{"compound": "BiRuTcO6", "space_group": "P-31c", "method": "DFT-r2SCAN", "total spin moment [μB/formula unit]": 0.00}
{"compound": "CePt2Si2", "space_group": "P4/nmm", "method": "DFT-PBEsol", "total spin moment [μB/formula unit]": 0.00}